First-principles data

Task: estimate the PBEsol result for GaRhNb2 (Pmmm).
Answer: unit cell volume (Z = 1) 62.17 Å³

Task: estimate the r2SCAN result for LiYb4AuO8 (Cmmm).
Answer: cell volume (Z = 2) 337.4 Å³

Q: What does PBEsol give for BeCdSeTe (P3m1)?
A: The conventional cell volume (4 atoms) is 99.48 Å³ and the volume per atom is 24.87 Å³.

Q: What does PBEsol give for Ti2NbMoN2 (Imm2)?
A: The unit-cell volume (12 atoms) is 150.1 Å³ and the volume per atom is 12.51 Å³.